1. LiLaGe2 (Pnma): r²SCAN unit cell volume (Z = 4) 346.3 Å³, volume per atom 21.64 Å³
2. Heusler Co$_{2}$TiGa: r²SCAN unit-cell volume 196.8 Å³, number of atoms in the cell 16
3. Ag3Hg2In3Te6Se2 (P1): HISS unit cell volume (Z = 1) 518.5 Å³
4. CaCN2 (R-3m): r2SCAN+rVV10 volume of the unit cell (hexagonal axes, Z = 3) 171.7 Å³
5. cubic TiTa$_{3}$N$_{4}$ (Pm-3m): r²SCAN volume of the unit cell 82.88 Å³, number of atoms in the cell 8
6. rhombohedral Rh$_{3}$Zn$_{2}$ (R-3m): GGA-PBEsol unit cell volume (hexagonal axes, Z = 3) 203.6 Å³
7. cubic TaW$_{2}$Rh (Fm-3m): PET-OMat-S (machine-learned potential) volume of the unit cell (Z = 4) 258.7 Å³
8. tetragonal FeIr$_{3}$ (I4/mmm): r²SCAN volume of the unit cell 110.3 Å³, number of formula units Z 2
9. 4H-silicon (P6$_{3}$/mmc): PET-OMat-S (machine-learned potential) cell volume V 163.4 Å³, number of atoms in the cell 8, volume per atom 20.42 Å³
10. tetragonal Nb$_{5}$Se$_{4}$ (I4/m): r²SCAN volume of the conventional unit cell (18 atoms) 340.9 Å³
11. cubic Cs$_{2}$KRhCl$_{6}$ (Fm-3m): vdW-DF-C09 cell volume V (Z = 4) 1139 Å³, volume per atom 28.49 Å³
12. cubic MgZrIrIn (F-43m): LDA cell volume V (Z = 4) 276.0 Å³
13. monoclinic ZrMoO$_{4}$ (P2$_{1}$/c): SCAN cell volume V 278.6 Å³, number of formula units Z 4
14. trigonal Ba$_{3}$CaPb$_{2}$O$_{9}$ (P-3m1): r²SCAN volume of the unit cell (Z = 1) 243.3 Å³
15. tetragonal YHfTiRh$_{3}$ (I4/mmm): GGA-PBEsol unit-cell volume 406.6 Å³, number of atoms in the cell 24, volume per atom 16.94 Å³
16. defect chalcopyrite CdAl2S4 (I-4): r2SCAN+rVV10 volume of the unit cell (14 atoms) 312.5 Å³
17. cubic silver molybdate: revPBE+D3 (remark: D3 may have made this false) volume of the unit cell (56 atoms) 813.7 Å³, volume per atom 14.53 Å³
18. Ga2AsP (Pmc21): r²SCAN volume of the unit cell 171.6 Å³, number of atoms in the cell 8
19. tetragonal vanadium tetrafluoride (VF$_{4}$) (I4$_{1}$md): r2SCAN+U unit cell volume 248.2 Å³, number of atoms in the cell 20
20. monoclinic Sc$_{5}$YN$_{6}$ (C2/m): PET-OMat-S (machine-learned potential) cell volume (Z = 2) 290.1 Å³
21. C8H8N18O8 (P-1): SevenNet-0+D3(BJ) (machine-learned potential) (remark: doubtful: it relaxed to a cell whose proportions differ from the given one's by over 8%) conventional cell volume (42 atoms) 457.9 Å³
22. monoclinic CoMo$_{2}$Si$_{2}$ (C2/m): PET-OMat-S (machine-learned potential) cell volume 267.6 Å³, number of atoms in the cell 20, volume per atom 13.38 Å³
23. AgTe2 (Pnnm): r2SCAN+rVV10 unit cell volume 172.4 Å³, number of formula units Z 2
24. La2CdSb4 (P-4m2): r2SCAN+rVV10 cell volume V 211.5 Å³, number of atoms in the cell 7
25. cubic CsGaH$_{4}$ (P2$_{1}$3): r²SCAN volume of the unit cell (Z = 4) 471.6 Å³
26. tetragonal CaZnSi$_{2}$N$_{4}$ (I-4): r²SCAN conventional cell volume 180.2 Å³, number of atoms in the cell 16
27. Rb2NaAsCl6 (Fm-3m, No. 225): r2SCAN+rVV10 unit cell volume 1091 Å³, number of formula units Z 4
28. rhombohedral In$_{4}$Ga$_{3}$P$_{2}$As$_{5}$ (R3m): GGA-PBEsol unit-cell volume (hexagonal axes) 1051 Å³, number of formula units Z 3
29. trigonal Al$_{2}$NP (P3m1): GGA-PBE unit cell volume 61.14 Å³, number of atoms in the cell 4
30. Pt2Ge (P63/mmc): GGA-PBEsol (remark: doubtful: it relaxed to a cell whose proportions differ from the given one's by over 8%) cell volume (6 atoms) 91.61 Å³
31. orthorhombic Ti$_{2}$V$_{3}$Al$_{3}$ (Pmmm): r²SCAN volume of the unit cell (8 atoms) 120.2 Å³, volume per atom 15.03 Å³
32. tetragonal Na$_{2}$BaS$_{2}$ (I4/mmm): PET-OMat-S (machine-learned potential) volume of the unit cell (10 atoms) 253.2 Å³